First-principles data

r2SCAN+rVV10 predicts that C8H14O4 (space group P21/c) has a C 2p PDOS per atom integrated over occupied states of 2.8, a normalized first moment of the occupied C 2p projected density of states about the VBM of -4.23 eV, a H 1s PDOS per atom integrated over occupied states of 0.8, a normalized first moment of the occupied H 1s projected density of states about the VBM of -4.63 eV, an O 2p PDOS per atom integrated over occupied states of 4.5 and a normalized first moment of the occupied O 2p projected density of states about the VBM of -3.55 eV. r2SCAN gives the (11-20) surface of Ca4RuO6 (space group R-3c) (Ca2O2-terminated, with Ca beneath, from the bulk band edges) a surface ionization energy of 2.77 eV. r2SCAN gives Ti4Nb3Ni (space group P4/mmm) a heat of formation of -0.03 eV per atom. revPBE gives Lu5Sn3 (space group P63/mcm) a unit-cell edge length a of 8.828 Å and a c of 6.435 Å. r2SCAN gives Zr3Pt2In3 (space group P-62m) a PDOS(EF) of zirconium 4d orbitals per eV per atom of Zr of 0.81, a PDOS(EF) of platinum 5d orbitals per eV per atom of Pt of 0.28, a PDOS(EF) of indium 5s orbitals per eV per atom of In of 0.040 and a PDOS(EF) of indium 5p orbitals per eV per atom of In of 0.17. HSE06 predicts that C_i in anatase TiO2 (space group I41/amd) has a trap level Et − Ev (4+/2+) of 3.43 eV and a trap depth Ec − Et (4+/2+) of 0.23 eV. r2SCAN gives Tl2UO2(PO4)2 (space group P-1) a main component Vzz of the EFG tensor at U of 89.8 ×10²¹ V/m² and an EFG asymmetry parameter η at the U site of 0.49. r2SCAN predicts that LaPt4P6 (space group C2/c) has a PDOS(EF) of lanthanum 5d orbitals per eV per atom of La of 0.91, a PDOS(EF) of lanthanum 4f orbitals per eV per atom of La of 0.090, a PDOS(EF) of platinum 5d orbitals per eV per atom of Pt of 0.12 and a PDOS(EF) of phosphorus 3p orbitals per eV per atom of P of 0.14. r2SCAN+rVV10 gives non-crystalline (ZrO2)0.691(Sc2O3)0.212(SrO)0.097 (remark: a learned potential made the glass; this method failed its lab check; its conductivities tend to be low) a κAF at 600 K of 1.17 W/(m·K). r2SCAN gives ordered Mg1.5Zn3.5Ag (space group R-3m) a R(450 nm) of 76 %, a R(550 nm) of 75 %, a R(633 nm) of 74 % and a R(650 nm) of 74 %. PBEsol gives Co2PdSi2 (space group P4/mbm) (remark: without LO-TO splitting) a highest optical phonon frequency at Γ of 429 cm^-1. rVV10 predicts that Sn2GeSiO6 (space group R3) has a lowest zone-centre optic mode frequency (negative when imaginary) of 113.2 cm^-1.